Simulation summary

At the SevenNet-0 (machine-learned potential) level, Ga2AlN3 [P3m1] shows a unit-cell volume of 68.16 Å³, a number of atoms in the cell of 6 and a volume per atom of 11.36 Å³.
According to HSE06, AlSiP3 [Pnma] has a unit-cell volume (Z = 4) of 352.5 Å³ and a volume per atom of 17.63 Å³.
According to r2SCAN, InTaCl3 [R3] has a unit-cell volume (hexagonal axes) of 2452 Å³ and a number of formula units Z of 18.
According to PET-MAD-S 1.6 (machine-learned potential), rhombohedral Sr2Rh3Zn [R-3m, #166] has a unit-cell volume (hexagonal axes, Z = 3) of 342.0 Å³.
At the optB88-vdW level, hcp Ru [P63/mmc] shows a unit-cell volume (2 atoms) of 27.62 Å³ and a volume per atom of 13.81 Å³.
According to PBE, orthorhombic LaTc4Si2 [Cmmm, #65] has a unit-cell volume (Z = 2) of 242.1 Å³.
According to r2SCAN, orthorhombic MnCu14In [Amm2, #38] has a unit-cell volume (Z = 2) of 393.9 Å³.
According to r2SCAN+rVV10, orthorhombic Cs2Zn3Se4 [Ibam, #72] has a unit-cell volume of 1010 Å³ and a number of atoms in the cell of 36.
At the PBE level, tetragonal UMn2Ge2 [I4/mmm, #139] shows a unit-cell volume of 166.1 Å³, a number of formula units Z of 2 and a volume per atom of 16.61 Å³.
According to r2SCAN, Sr2ZnTl2Sn [P3m1] has a unit-cell volume (6 atoms) of 175.7 Å³.
At the PBEsol level, trigonal Sr5PbTe6 [P-31m, #162] shows a unit-cell volume (Z = 1) of 434.8 Å³ and a volume per atom of 36.23 Å³.
According to r2SCAN, monoclinic ZrO2 (zirconia) [C2/m, #12] has a unit-cell volume of 562.0 Å³ and a number of formula units Z of 12.
According to r2SCAN, tetragonal V4C [I41/amd, #141] has a unit-cell volume (Z = 4) of 235.8 Å³ and a volume per atom of 11.79 Å³.
According to SevenNet-0 (machine-learned potential), YTiCoNi [Pmc21] has a unit-cell volume (8 atoms) of 134.6 Å³.
At the r2SCAN level, monoclinic CdTlGaSe2Te2 [C2, #5] shows a unit-cell volume of 448.9 Å³ and a number of atoms in the cell of 14.
At the revPBE+D3 level, 2H epsilon-gallium selenide shows a unit-cell volume of 204.7 Å³ and a number of formula units Z of 4.
According to EAM (force field), tetragonal Ti6Mo3WAl2 [I4mm, #107] (remark: doubtful: it relaxed to a cell whose proportions differ from the given one's by over 8%) has a unit-cell volume (24 atoms) of 405.7 Å³ and a volume per atom of 16.90 Å³.
At the r2SCAN level, RbLaTl2Br6 [R3] shows a unit-cell volume (hexagonal axes, Z = 3) of 1262 Å³.
At the SevenNet-0 (machine-learned potential) level, tetragonal Pb2HfTaO6 [P4/mmm, #123] shows a unit-cell volume (Z = 1) of 140.4 Å³.
At the PBE+D3(BJ) level, rhombohedral Bi2S3 (bismuth sulfide) [R-3m, #166] shows a unit-cell volume (hexagonal axes, 15 atoms) of 381.2 Å³.
According to GFN1-xTB (tight binding), monoclinic AlB7N6P2 [Pm, #6] has a unit-cell volume (16 atoms) of 191.4 Å³ and a volume per atom of 11.96 Å³.
At the PBEsol level, tetragonal PtSn2 [I4/mcm, #140] shows a unit-cell volume (Z = 4) of 249.1 Å³.
At the SevenNet-l3i5 (machine-learned potential) level, chalcopyrite copper indium telluride shows a unit-cell volume of 499.6 Å³ and a number of atoms in the cell of 16.
At the HSE06 level, Ga2Al2NP3 [Cm] shows a unit-cell volume (16 atoms) of 280.2 Å³.
At the SevenNet-0 (machine-learned potential) level, NbSi7C8 [Cm] shows a unit-cell volume of 349.5 Å³, a number of formula units Z of 2 and a volume per atom of 10.92 Å³.
According to PET-OMat-S (machine-learned potential), Ir3Ni2 [C2/m] has a unit-cell volume (10 atoms) of 131.1 Å³.
At the PBEsol level, trigonal Cd2Zn2S3Se [P3m1, #156] shows a unit-cell volume of 182.1 Å³ and a number of formula units Z of 1.
According to r2SCAN+rVV10, LiBiMgCl6 [P312] has a unit-cell volume (9 atoms) of 214.7 Å³ and a volume per atom of 23.85 Å³.
According to MACE-MPA-0 (machine-learned potential), orthorhombic CaAg3Ga2 [Cmmm, #65] has a unit-cell volume of 243.2 Å³ and a number of formula units Z of 2.
At the PBEsol level, trigonal Mg3Cu3S5Se [P3m1, #156] shows a unit-cell volume (Z = 1) of 241.6 Å³.
According to SevenNet-l3i5 (machine-learned potential), cubic CsRbZrCl6 [F-43m, #216] has a unit-cell volume (36 atoms) of 1201 Å³.
According to HSE06, tetragonal Zr2Ge [I4/mcm, #140] has a unit-cell volume (Z = 4) of 238.7 Å³.